Simulation summary

r2SCAN meta-GGA predicts that a neutral I-on-As antisite in Cd4AsSe2I (I-42m) (32-atom cell, from the pure elements) has a ΔEf of 1.60 eV.
r2SCAN meta-GGA gives a neutral missing oxygen atom (v_O) in CuZn2Al3O8 (R-3m) (O-rich growth conditions) a ΔEf of 3.42 eV.
r2SCAN meta-GGA predicts that a neutral missing carbon atom (v_C) in cubic zirconium carbide (C-rich growth conditions) has a ΔEf of 1.25 eV.
HSE06+D3(BJ) predicts that a neutral missing platinum atom (v_Pt) (next to 6 Te) in PtSeTe (P-3m1) (supercell size: 36 atoms, reference: pure elements) (remark: doubtful: it includes the strain energy of another functional's geometry) has a ΔEf of 3.30 eV.
r2SCAN meta-GGA gives a neutral missing indium atom (v_In) in InAuCuBi (P3m1) (supercell size: 36 atoms, reference: pure elements) a ΔEf of 1.35 eV.
r2SCAN meta-GGA gives a neutral missing oxygen atom (v_O) in Ba2NdCu3O6 (P4/mmm) (under O-rich conditions, 4i site with fractional coordinates 0, 0.5, 0.13) a ΔEf of 2.86 eV.
r2SCAN+rVV10 predicts that a neutral Te vacancy in AgSbTe (Pnma) (Te-rich) has a ΔEf of 1.27 eV.
DFT-LDA predicts that a neutral Li interstitial in PbRuTeO6 (P312) (27-atom cell, from the pure elements) (remark: doubtful: it includes the strain energy of another functional's geometry) has a ΔEf of -2.77 eV.
PET-MAD-S 1.6 (machine-learned potential) predicts that a neutral Sb vacancy (4-fold site) in LaAgSb2 (P4/nmm) (32-atom cell, from the pure elements) has a ΔEf of 2.25 eV.
PET-OMat-S (machine-learned potential) predicts that the neutral tin self-interstitial (Sn_i) in Au3In4Sn2 (P-3m1) (supercell size: 36 atoms, reference: pure elements) has a ΔEf of 1.71 eV.
DFT (PBEsol) predicts that a neutral In-on-Mg antisite in Mg3In (P63/mmc) (24-atom cell, In-rich) has a ΔEf of -0.14 eV.
r2SCAN meta-GGA gives a neutral missing rhodium atom (v_Rh) in HfRhPdAu (Pmmm) (Rh-rich growth conditions) a ΔEf of 2.67 eV.
DFT-LDA gives a neutral Ga vacancy (site 4 of 7) in Ga7AlTeSe7 (P3m1) (48-atom cell, from the pure elements) (remark: doubtful: it includes the strain energy of another functional's geometry) a ΔEf of 2.64 eV.
r2SCAN meta-GGA gives a neutral missing germanium atom (v_Ge) in Co6Al5Ge (Cmmm) (Ge-rich growth conditions) (remark: ends as Co on Ge's site beside a vacancy of Co) a ΔEf of 1.90 eV.
r2SCAN meta-GGA gives a neutral Se-on-Nb antisite in LiAg2NbSe4 (P-42m) (32-atom cell, from the pure elements) a ΔEf of 5.94 eV.
DFT-LDA gives a neutral Ga interstitial in Ba3Ga2 (P4/mbm) (30-atom cell, Ba-rich) (remark: doubtful: it includes the strain energy of another functional's geometry) a ΔEf of 0.17 eV.